DFT results

Sn₂GeF₆ (P-1), electron transport by HSE06+SOC → Seebeck coefficient at 600 K and a carrier concentration of 1e+18 cm⁻³ -622 μV K⁻¹, Seebeck coefficient at 600 K and a carrier concentration of 1e+19 cm⁻³ -424 μV K⁻¹, Seebeck coefficient at 600 K and a carrier concentration of 1e+20 cm⁻³ -234 μV K⁻¹, Seebeck coefficient at 600 K and a carrier concentration of 1e+21 cm⁻³ -82 μV K⁻¹
BaPdSi (P2₁3), free holes by HSE06+SOC → Seebeck coefficient at 600 K and a carrier concentration of 1e+18 cm⁻³ 16 μV K⁻¹, Seebeck coefficient at 600 K and a carrier concentration of 1e+19 cm⁻³ 16 μV K⁻¹, Seebeck coefficient at 600 K and a carrier concentration of 1e+20 cm⁻³ 16 μV K⁻¹, Seebeck coefficient at 600 K and a carrier concentration of 1e+21 cm⁻³ 17 μV K⁻¹
VSbO₅ (C2/c), electron transport by r²SCAN+SOC → Seebeck coefficient at 600 K and a carrier concentration of 1e+18 cm⁻³ -623 μV K⁻¹, Seebeck coefficient at 600 K and a carrier concentration of 1e+19 cm⁻³ -425 μV K⁻¹, Seebeck coefficient at 600 K and a carrier concentration of 1e+20 cm⁻³ -232 μV K⁻¹, Seebeck coefficient at 600 K and a carrier concentration of 1e+21 cm⁻³ -78 μV K⁻¹
C₁₀H₁₄CdN₄O₄ (P-1), free holes by r²SCAN+SOC → Seebeck coefficient at 600 K and a carrier concentration of 1e+18 cm⁻³ 739 μV K⁻¹, Seebeck coefficient at 600 K and a carrier concentration of 1e+19 cm⁻³ 540 μV K⁻¹, Seebeck coefficient at 600 K and a carrier concentration of 1e+20 cm⁻³ 341 μV K⁻¹, Seebeck coefficient at 600 K and a carrier concentration of 1e+21 cm⁻³ 132 μV K⁻¹
Ge₂TeSe (Pm), free holes by HSE06+SOC → Seebeck coefficient at 600 K and a carrier concentration of 1e+18 cm⁻³ 88 μV K⁻¹, Seebeck coefficient at 600 K and a carrier concentration of 1e+19 cm⁻³ 207 μV K⁻¹, Seebeck coefficient at 600 K and a carrier concentration of 1e+20 cm⁻³ 160 μV K⁻¹
weberite-type Ca₂Sb₂O₇, free holes by HSE06+SOC → Seebeck coefficient at 600 K and a carrier concentration of 1e+18 cm⁻³ 758 μV K⁻¹, Seebeck coefficient at 600 K and a carrier concentration of 1e+19 cm⁻³ 559 μV K⁻¹, Seebeck coefficient at 600 K and a carrier concentration of 1e+20 cm⁻³ 362 μV K⁻¹, Seebeck coefficient at 600 K and a carrier concentration of 1e+21 cm⁻³ 172 μV K⁻¹
Au₄SnP₁₀ (R3m), free holes by r²SCAN+SOC (remark: The undoped crystal's own electrons and holes change the coefficient by 10 μV/K or more up to 10²⁰ per cm³ at 300 K, up to 10²⁰ at 600 K and up to 10²¹ at 900 K, and the second set's often at heavier doping and lower temperature too. Those values, of which some even have their sign reversed, hang on the overlap, and on giving electrons and holes the same relaxation time. r2SCAN can close a real gap. HSE06 gives these bands no gap) → Seebeck coefficient at 600 K and a carrier concentration of 1e+18 cm⁻³ -6 μV K⁻¹, Seebeck coefficient at 600 K and a carrier concentration of 1e+19 cm⁻³ -4 μV K⁻¹, Seebeck coefficient at 600 K and a carrier concentration of 1e+20 cm⁻³ 5 μV K⁻¹, Seebeck coefficient at 600 K and a carrier concentration of 1e+21 cm⁻³ 51 μV K⁻¹
YAgW₂O₈ (C2/m), electron transport by HSE06+SOC → Seebeck coefficient at 600 K and a carrier concentration of 1e+18 cm⁻³ -761 μV K⁻¹, Seebeck coefficient at 600 K and a carrier concentration of 1e+19 cm⁻³ -562 μV K⁻¹, Seebeck coefficient at 600 K and a carrier concentration of 1e+20 cm⁻³ -364 μV K⁻¹, Seebeck coefficient at 600 K and a carrier concentration of 1e+21 cm⁻³ -162 μV K⁻¹
pyrargyrite (Ag₃SbS₃), free holes by r²SCAN+SOC (remark: The undoped crystal's own electrons and holes change the coefficient by 10 μV/K or more up to 10¹⁸ per cm³ at 900 K, and the second set's often at heavier doping and lower temperature too. Those values hang on the gap, and on giving electrons and holes the same relaxation time. r2SCAN usually makes a gap too narrow. HSE06 gives these bands a gap of 1.44 eV) → Seebeck coefficient at 600 K and a carrier concentration of 1e+18 cm⁻³ 494 μV K⁻¹, Seebeck coefficient at 600 K and a carrier concentration of 1e+19 cm⁻³ 299 μV K⁻¹, Seebeck coefficient at 600 K and a carrier concentration of 1e+20 cm⁻³ 126 μV K⁻¹
Ag2InGaS4 (I-4), electrons by r²SCAN+SOC → Seebeck coefficient at 600 K and a carrier concentration of 1e+18 cm⁻³ -356 μV K⁻¹, Seebeck coefficient at 600 K and a carrier concentration of 1e+19 cm⁻³ -173 μV K⁻¹, Seebeck coefficient at 600 K and a carrier concentration of 1e+20 cm⁻³ -56 μV K⁻¹
K₂TeS₃ (P2₁/c), electron transport by r²SCAN+SOC → Seebeck coefficient at 600 K and a carrier concentration of 1e+18 cm⁻³ -667 μV K⁻¹, Seebeck coefficient at 600 K and a carrier concentration of 1e+19 cm⁻³ -469 μV K⁻¹, Seebeck coefficient at 600 K and a carrier concentration of 1e+20 cm⁻³ -269 μV K⁻¹, Seebeck coefficient at 600 K and a carrier concentration of 1e+21 cm⁻³ -57 μV K⁻¹
P₂S₇ (P2₁/c), electron transport by HSE06+SOC → Seebeck coefficient at 600 K and a carrier concentration of 1e+18 cm⁻³ -676 μV K⁻¹, Seebeck coefficient at 600 K and a carrier concentration of 1e+19 cm⁻³ -478 μV K⁻¹, Seebeck coefficient at 600 K and a carrier concentration of 1e+20 cm⁻³ -280 μV K⁻¹, Seebeck coefficient at 600 K and a carrier concentration of 1e+21 cm⁻³ -95 μV K⁻¹
LiErO₂ (I4₁/amd), electron transport by HSE06 → Seebeck coefficient at 600 K and a carrier concentration of 1e+18 cm⁻³ -484 μV K⁻¹, Seebeck coefficient at 600 K and a carrier concentration of 1e+19 cm⁻³ -289 μV K⁻¹, Seebeck coefficient at 600 K and a carrier concentration of 1e+20 cm⁻³ -118 μV K⁻¹
CaO₂ (C2/c), free holes by r²SCAN+SOC → Seebeck coefficient at 600 K and a carrier concentration of 1e+18 cm⁻³ 663 μV K⁻¹, Seebeck coefficient at 600 K and a carrier concentration of 1e+19 cm⁻³ 465 μV K⁻¹, Seebeck coefficient at 600 K and a carrier concentration of 1e+20 cm⁻³ 272 μV K⁻¹, Seebeck coefficient at 600 K and a carrier concentration of 1e+21 cm⁻³ 121 μV K⁻¹
SrV₂O₆ (C2/c), free holes by r²SCAN+SOC (remark: The holes are so heavy that they may hop rather than move in bands, which the calculation assumes) → Seebeck coefficient at 600 K and a carrier concentration of 1e+18 cm⁻³ 866 μV K⁻¹, Seebeck coefficient at 600 K and a carrier concentration of 1e+19 cm⁻³ 668 μV K⁻¹, Seebeck coefficient at 600 K and a carrier concentration of 1e+20 cm⁻³ 470 μV K⁻¹, Seebeck coefficient at 600 K and a carrier concentration of 1e+21 cm⁻³ 272 μV K⁻¹
Bi₂WO₆ (P4₂/mnm), free holes by r²SCAN+SOC → Seebeck coefficient at 600 K and a carrier concentration of 1e+18 cm⁻³ 613 μV K⁻¹, Seebeck coefficient at 600 K and a carrier concentration of 1e+19 cm⁻³ 417 μV K⁻¹, Seebeck coefficient at 600 K and a carrier concentration of 1e+20 cm⁻³ 242 μV K⁻¹, Seebeck coefficient at 600 K and a carrier concentration of 1e+21 cm⁻³ 133 μV K⁻¹